LaMg₃In₂ intermetallic (C2/m) by r2SCAN -> unscreened Drude plasma energy 2.46 eV, lowest bare plasma energy over all polarisations 1.78 eV, lowest plasmon energy ħω_pl 11.55 eV, localised surface plasmon Q factor (−ε_1/ε_2) for 633 nm light 0.28, opaque-surface solar absorptance α_sol 36 %, visible transmittance T_vis at a film thickness of 10 nm 17 %
calcium hafnium zirconium nitride (CaHf₂ZrN₄) (Imma) by r2SCAN -> unscreened Drude plasma energy 5.73 eV, lowest bare plasma energy over all polarisations 5.47 eV, lowest plasmon energy ħω_pl 2.43 eV, optical transparency window width ΔE above the plasmon 0.43 eV, localised surface plasmon Q factor (−ε_1/ε_2) for 633 nm light 1.4, opaque-surface solar absorptance α_sol 35 %
CaGa₃Al₄ intermetallic (P4/mmm) by r2SCAN -> unscreened Drude plasma energy 4.90 eV, lowest bare plasma energy over all polarisations 2.43 eV, lowest plasmon energy ħω_pl 13.90 eV, localised surface plasmon Q factor (−ε_1/ε_2) for 633 nm light 0.10, opaque-surface solar absorptance α_sol 36 %, visible transmittance T_vis at a film thickness of 10 nm 14 %
Y₃Pt₄Ga₂ intermetallic (C2/m) by r2SCAN -> unscreened Drude plasma energy 3.96 eV, lowest bare plasma energy over all polarisations 2.84 eV, lowest plasmon energy ħω_pl 12.92 eV, localised surface plasmon Q factor (−ε_1/ε_2) for 633 nm light 0.40, opaque-surface solar absorptance α_sol 40 %, visible transmittance T_vis at a film thickness of 10 nm 40 %
strontium lanthanum palladium arsenide (SrLa₂Pd₄As₄) (Pmmm) by r2SCAN -> unscreened Drude plasma energy 2.28 eV, lowest bare plasma energy over all polarisations 2.09 eV, lowest plasmon energy ħω_pl 13.73 eV, opaque-surface solar absorptance α_sol 54 %, visible transmittance T_vis at a film thickness of 10 nm 35 %, width of the hyperbolic region 0.00 eV
Sr2Pd3Ge5 (Ibam) by r2SCAN -> unscreened Drude plasma energy 3.54 eV, lowest bare plasma energy over all polarisations 3.21 eV, lowest plasmon energy ħω_pl 13.43 eV, localised surface plasmon Q factor (−ε_1/ε_2) for 633 nm light 0.53, opaque-surface solar absorptance α_sol 38 %, visible transmittance T_vis at a film thickness of 10 nm 36 %
Mg7Ni2Cu2 (C2/m) by r2SCAN -> unscreened Drude plasma energy 5.01 eV, lowest bare plasma energy over all polarisations 3.95 eV, lowest plasmon energy ħω_pl 11.73 eV, localised surface plasmon Q factor (−ε_1/ε_2) for 633 nm light 0.76, opaque-surface solar absorptance α_sol 27 %, visible transmittance T_vis at a film thickness of 10 nm 22 %
Sc₃PtIn₂ intermetallic (Cmmm) by r2SCAN -> unscreened Drude plasma energy 2.88 eV, lowest bare plasma energy over all polarisations 2.47 eV, lowest plasmon energy ħω_pl 12.44 eV, opaque-surface solar absorptance α_sol 46 %, visible transmittance T_vis at a film thickness of 10 nm 26 %, width of the hyperbolic region 0.00 eV
Sr2MgAg7 (P-4m2) by r2SCAN -> unscreened Drude plasma energy 5.06 eV, lowest bare plasma energy over all polarisations 4.85 eV, lowest plasmon energy ħω_pl 3.73 eV, optical transparency window width ΔE above the plasmon 0.00 eV, localised surface plasmon Q factor (−ε_1/ε_2) for 633 nm light 1.7, opaque-surface solar absorptance α_sol 22 %
MoPt6Cu (P4/mmm) by r2SCAN -> unscreened Drude plasma energy 3.89 eV, lowest bare plasma energy over all polarisations 3.46 eV, localised surface plasmon Q factor (−ε_1/ε_2) for 633 nm light 0.34, opaque-surface solar absorptance α_sol 29 %, visible transmittance T_vis at a film thickness of 10 nm 8 %, width of the hyperbolic region 0.00 eV
UGa₃ intermetallic (Pm3̄m) by r2SCAN -> unscreened Drude plasma energy 5.23 eV, lowest plasmon energy ħω_pl 14.63 eV, opaque-surface solar absorptance α_sol 38 %, visible transmittance T_vis at a film thickness of 10 nm 14 %, ⟨ε_2^inter⟩ (800–2500 nm) 30
Ca₂La₂Ru intermetallic (P4/mmm) by r2SCAN -> unscreened Drude plasma energy 2.81 eV, lowest bare plasma energy over all polarisations 2.54 eV, lowest plasmon energy ħω_pl 10.30 eV, localised surface plasmon Q factor (−ε_1/ε_2) for 633 nm light 0.31, opaque-surface solar absorptance α_sol 40 %, visible transmittance T_vis at a film thickness of 10 nm 32 %